Computed values

Within DFT (r2SCAN), Ag2CuAuF6 in #2 is found to have a mean Bader basin volume (Ag) of 18.1 Å³, a mean Bader basin volume (Cu) of 8.7 Å³, a mean Bader basin volume (Au) of 17.8 Å³ and a mean Bader basin volume (F) of 12.2 Å³.
Within DFT (r2SCAN), Nb2InB in #194 is found to have a mean Bader basin volume (Nb) of 15.0 Å³, a mean Bader basin volume (In) of 23.9 Å³ and a mean Bader basin volume (B) of 12.2 Å³.
SrLaCu in #51 was studied in DFT (r2SCAN), where its mean Bader basin volume (Sr) equals 41.2 Å³, its mean Bader basin volume (La) equals 39.4 Å³ and its mean Bader basin volume (Cu) equals 26.5 Å³.
Ba6AsSe2Cl3 in #12 was studied in r²SCAN+rVV10, where its mean Bader basin volume (Ba) equals 29.9 Å³, its mean Bader basin volume (As) equals 44.9 Å³, its mean Bader basin volume (Se) equals 41.6 Å³ and its mean Bader basin volume (Cl) equals 33.9 Å³.
Within DFT (r2SCAN), BaSrCu2Ge2 in #164 is found to have a mean Bader basin volume (Ba) of 28.1 Å³, a mean Bader basin volume (Sr) of 19.9 Å³, a mean Bader basin volume (Cu) of 20.7 Å³ and a mean Bader basin volume (Ge) of 29.2 Å³.
FrCdCmSe3 in #63 was studied in r²SCAN+rVV10, where its mean Bader basin volume (Fr) equals 42.7 Å³, its mean Bader basin volume (Cd) equals 20.1 Å³, its mean Bader basin volume (Cm) equals 20.6 Å³ and its mean Bader basin volume (Se) equals 37.5 Å³.
CaScZr2N4 in #74 was studied in DFT (r2SCAN), where its mean Bader basin volume (Ca) equals 10.7 Å³, its mean Bader basin volume (Sc) equals 9.5 Å³, its mean Bader basin volume (Zr) equals 11.1 Å³ and its mean Bader basin volume (N) equals 14.2 Å³.
Within DFT (r2SCAN), RhSn3 in Cmce is found to have a mean Bader basin volume (Rh) of 19.4 Å³ and a mean Bader basin volume (Sn) of 22.7 Å³.
NdAu2Si2 in I4/mmm was studied in DFT (r2SCAN), where its mean Bader basin volume (Nd) equals 19.5 Å³, its mean Bader basin volume (Au) equals 21.8 Å³ and its mean Bader basin volume (Si) equals 16.0 Å³.
Within r²SCAN+rVV10, Rb2BiNpTe4 in P2/m is found to have a mean Bader basin volume (Rb) of 30.1 Å³, a mean Bader basin volume (Bi) of 27.0 Å³, a mean Bader basin volume (Np) of 24.3 Å³ and a mean Bader basin volume (Te) of 49.3 Å³.
ScCo2Si3 in #12 was studied in DFT (r2SCAN), where its mean Bader basin volume (Sc) equals 10.6 Å³, its mean Bader basin volume (Co) equals 13.8 Å³ and its mean Bader basin volume (Si) equals 13.6 Å³.
Within DFT (r2SCAN), RbPdPu2S4 in Cmcm is found to have a mean Bader basin volume (Rb) of 25.9 Å³, a mean Bader basin volume (Pd) of 19.5 Å³, a mean Bader basin volume (Pu) of 20.3 Å³ and a mean Bader basin volume (S) of 27.8 Å³.
Ti5Te in #189 was studied in DFT (r2SCAN), where its mean Bader basin volume (Ti) equals 15.7 Å³ and its mean Bader basin volume (Te) equals 27.3 Å³.
Within DFT (r2SCAN), PdCuSn2 in #11 is found to have a mean Bader basin volume (Pd) of 19.1 Å³, a mean Bader basin volume (Cu) of 14.3 Å³ and a mean Bader basin volume (Sn) of 20.6 Å³.
Gd3AlO in Pm-3m was studied in DFT (r2SCAN), where its mean Bader basin volume (Gd) equals 20.7 Å³, its mean Bader basin volume (Al) equals 35.6 Å³ and its mean Bader basin volume (O) equals 11.6 Å³.
Rh2PtZn8 in Immm was studied in DFT (r2SCAN), where its mean Bader basin volume (Rh) equals 18.0 Å³, its mean Bader basin volume (Pt) equals 20.5 Å³ and its mean Bader basin volume (Zn) equals 12.4 Å³.
Sr5Mg2In in #55 was studied in DFT (r2SCAN), where its mean Bader basin volume (Sr) equals 27.7 Å³, its mean Bader basin volume (Mg) equals 60.2 Å³ and its mean Bader basin volume (In) equals 64.9 Å³.
Within DFT (r2SCAN), Cs4Au7Sn2 in #166 is found to have a mean Bader basin volume (Cs) of 35.8 Å³, a mean Bader basin volume (Au) of 30.0 Å³ and a mean Bader basin volume (Sn) of 28.6 Å³.
Within DFT (r2SCAN), TaNiIr in #63 is found to have a mean Bader basin volume (Ta) of 12.9 Å³, a mean Bader basin volume (Ni) of 11.7 Å³ and a mean Bader basin volume (Ir) of 19.5 Å³.
BaPdAu11 in #12 was studied in DFT (r2SCAN), where its mean Bader basin volume (Ba) equals 23.2 Å³, its mean Bader basin volume (Pd) equals 16.0 Å³ and its mean Bader basin volume (Au) equals 19.5 Å³.
aluminum monotelluride in #166 was studied in r²SCAN+rVV10, where its mean Bader basin volume (Al) equals 11.4 Å³ and its mean Bader basin volume (Te) equals 47.9 Å³.
Au4In2Si in P21/m was studied in DFT (r2SCAN), where its mean Bader basin volume (Au) equals 23.5 Å³, its mean Bader basin volume (In) equals 19.4 Å³ and its mean Bader basin volume (Si) equals 12.3 Å³.
KCoF6 in R-3m was studied in r²SCAN+U, where its mean Bader basin volume (K) equals 18.5 Å³, its mean Bader basin volume (Co) equals 5.7 Å³ and its mean Bader basin volume (F) equals 14.3 Å³.
Within DFT (r2SCAN), ScHf3Ga12 in #99 is found to have a mean Bader basin volume (Sc) of 11.1 Å³, a mean Bader basin volume (Hf) of 14.9 Å³ and a mean Bader basin volume (Ga) of 17.7 Å³.